DFT results

Q: What does BLYP give for KBrF$_2$ [#194]?
A: The ΔH$_f$ is -2.0 eV/atom.

Q: What does r²SCAN give for Ca2Au4Ga3Ge [P-4m2]?
A: The elastic modulus c$_{11}$ is 111 GPa, the elastic modulus c$_{12}$ is 53.5 GPa, the elastic modulus c$_{13}$ is 80.2 GPa, the elastic modulus c$_{33}$ is 123 GPa, the elastic modulus c$_{44}$ is 21.3 GPa and the elastic modulus c$_{66}$ is 17.4 GPa.

Task: estimate the r2SCAN+rVV10 result for Tl$_3$Bi$_3$VS$_8$ [#166].
Answer: net spin moment 0.1 μB per atom

Task: estimate the SevenNet-l3i5 (machine-learned potential) result for Y$_2$PdSe [#166].
Answer: bulk modulus B 57 GPa

Task: estimate the HSE06 + SOC result for electron carriers in SrMg$_2$Ga$_2$N$_4$ [#8].
Answer: thermopower S with 1e+18 carriers/cm³ at 300 K -304 uV/K, thermopower S with 1e+19 carriers/cm³ at 300 K -129 uV/K and thermopower S with 1e+20 carriers/cm³ at 300 K -34 uV/K

Task: estimate the r²SCAN result for Y$_3$PdO$_6$ [#148].
Answer: largest spin magnetic moment in an atom-centered sphere 1.30 μ_B

Q: What does optB86b-vdW give for Ti$_2$Rh$_2$AsP [#115]?
A: The lowest q = 0 optical phonon frequency ν$_{opt}$ (minus sign if imaginary) is 140.7 1/cm.

Task: estimate the rVV10 result for C$_4$Cl$_4$S$_3$ [#2].
Answer: directional harmonic mean hole mass ⟨1/m$_h$*⟩⁻¹ 3.362 m_0

Q: What does r2SCAN+rVV10 give for TbZrSb [I4/mmm] (remark: has imaginary modes; without LO-TO splitting)?
A: The maximum zone-center phonon frequency (no LO-TO splitting) is 218 1/cm.

Q: What does r²SCAN give for Sm$_4$O$_4$Se$_3$ [#38]?
A: The conduction-band effective mass is 0.25 m_0.

Q: What does r²SCAN give for HfAgAu$_4$ [#12]?
A: The maximum ρλ over the transport axes is 15.3 ×10⁻¹⁶ Ω m².

Task: estimate the r2SCAN+U+rVV10 result for Rb$_3$Cd$_2$FeCl$_9$ [#12].
Answer: average QTAIM charge of Rb 0.89 e, average QTAIM charge of Cd 1.24 e, average QTAIM charge of Fe 1.38 e and average QTAIM charge of Cl -0.73 e

Q: What does G0W0 with the Wannier-Mott model (from r2SCAN) give for MgZnSe$_2$ [#31]?
A: The lowest G₀W₀-BSE excitation energy at Q = 0 is 3.48 eV.

Task: estimate the GGA-PBEsol result for a (110)-oriented surface of Sc$_5$Co$_4$Cu [#123] (8.7 Å thick film).
Answer: WF 3.9 eV

Task: estimate the HSE result for the point defect Te$_\text{S}$ in Cs$_2$Pt$_3$S$_4$ [#69] (site fraction 1/16).
Answer: computed largest eigenvalue gap in the neighborhood of the Fermi level 2.562 eV and computed E$_{LUMO}$ − E$_{HOMO}$ 2.562 eV

Q: What does r2SCAN+rVV10 give for C$_5$H$_5$ClN$_2$ [#14]?
A: The ΔE$_{hull}$ is 272 meV atom⁻¹, the E$_{coh}$ is 4.80 eV/atom and the D$_{calc}$ is 1.65 g cm⁻³.

Q: What does HSE give for Pt$_6$Ge$_2$Si [#189] (remark: doubtful: it includes the strain energy of another functional's geometry)?
A: The ΔH$_f$ is -0.6 eV/atom.

Q: What does r²SCAN give for Ca2IrAu3Ga4 [P-4m2]?
A: The unscreened Drude plasma energy is 4.67 eV, the minimum unscreened plasma energy over polarizations is 3.16 eV, the lowest plasmon energy is 12.35 eV, the plasmonic figure of merit −ε′/ε″ at 633 nm is 0.61, the opaque-surface solar absorptance α$_{sol}$ is 34 % and the luminous transmittance of a 10 nm thick film is 29 %.

Q: What does r2SCAN with HSE06 band edges give for S on O's site in Ge(SeO3)2 [Pa-3] (in the growth that favours it most) (remark: further charges may be stable)?
A: The formation energy for E$_F$ in the middle of the band gap is 3.29 eV.

Task: estimate the GGA-PBEsol result for AgRbK2OI2 [I4mm].
Answer: volume per atom 34 Å^3/atom

Task: estimate the r2SCAN+rVV10 result for tetragonal GeO$_2$(110) on orthorhombic AlInN$_2$(010) [wurtzite (10-10)].
Answer: ideal work of separation (W$_{sep}$) 0.68 J/m², minimum interfacial distance 2.20 Å and interface dipole potential step ΔV 0.30 eV

Task: estimate the MACE-MPA-0 (machine-learned potential) result for Mg$_2$Cd$_2$ZnTe$_5$ [#8] (remark: without LO-TO splitting).
Answer: maximum zone-center phonon frequency (no LO-TO splitting) 243 1/cm

Q: What does HSE give for a randomly substituted solid solution of GaTe$_{0.25}$S$_{0.75}$ [#194]?
A: The K-point conduction-band edge measured from the valence-band top is 2.29 eV.

Q: What does r²SCAN give for Pa$_3$Pd$_2$Si$_4$ [#12]?
A: The maximum ρλ over the transport axes is 38.3 ×10⁻¹⁶ Ω m².